First-principles data

compound & space group & functional & result \\
\hline
Ti3NiPd2Ge3 & Amm2 & HSEsol & cell volume (Z = 2) 259.9 Å³ \\
TlBa$_{2}$O$_{3}$Br & P4/nmm & r²SCAN & volume of the unit cell 296.2 Å³; number of atoms in the cell 14 \\
Ti$_{6}$Ga$_{2}$P & P-62m & r²SCAN & cell volume V (Z = 1) 142.9 Å³ \\
wurtzite BN & - & GGA-PBEsol & unit cell volume 23.54 Å³; number of formula units Z 2; volume per atom 5.884 Å³ \\
Pd$_{2}$PtS$_{6}$ & P2$_{1}$/c & r2SCAN+rVV10 & volume of the unit cell 346.5 Å³; number of formula units Z 2; volume per atom 19.25 Å³ \\
delafossite LaCuO2 & R-3m & GGA-PBEsol & unit cell volume (hexagonal axes, 12 atoms) 212.3 Å³ \\
CuMnCl$_{3}$I & P1 & GGA-PBEsol & conventional cell volume (6 atoms) 176.2 Å³; volume per atom 29.36 Å³ \\
LiBa$_{4}$Ga$_{5}$Se$_{12}$ & P-42$_{1}$c & optB86b-vdW & volume of the unit cell (Z = 2) 1219 Å³; volume per atom 27.70 Å³ \\
spherocobaltite (CoCO$_{3}$) & - & r²SCAN & cell volume (hexagonal axes, 30 atoms) 277.8 Å³ \\
NbSn2S6 & C2/m & rVV10 & unit-cell volume (18 atoms) 412.5 Å³; volume per atom 22.91 Å³ \\
NaLiAl$_{2}$Se$_{4}$ & C222$_{1}$ & MACE-MPA-0 (machine-learned potential) & cell volume 831.7 Å³; number of formula units Z 4; volume per atom 25.99 Å³ \\
NbZrC & P3m1 & GGA-PBEsol & unit cell volume 45.11 Å³; number of atoms in the cell 3 \\
InLa$_{2}$Zn$_{3}$Al$_{4}$ & P-4m2 & HSE06 & unit cell volume (10 atoms) 209.5 Å³ \\
Y2AuCu & Fm-3m & r²SCAN & volume of the unit cell (Z = 4) 352.0 Å³ \\
SnGe2C & R3m & HSEsol & conventional cell volume (hexagonal axes) 225.7 Å³; number of atoms in the cell 12 \\
Al$_{3}$Ga$_{3}$S$_{6}$TeSe$_{2}$ & Cm & BEEF-vdW & unit cell volume 735.4 Å³; number of atoms in the cell 30; volume per atom 24.51 Å³ \\